First-principles data

Task: estimate the PBE result for NaLa2Ni2N3 in I4/mmm.
Answer: conventional cell volume 265.1 Å³ and number of atoms in the cell 16

Task: estimate the PET-OMat-S (machine-learned potential) result for Li2ZrCoCu2Al3 in Amm2.
Answer: cell volume 266.4 Å³ and number of atoms in the cell 18

Task: estimate the r2SCAN result for Na2CuCoF6 in P-1.
Answer: cell volume V (20 atoms) 231.8 Å³

Q: What does HSE06 give for Ba2CaB2SeS5 in Cm?
A: The unit-cell volume is 545.1 Å³ and the number of formula units Z is 2.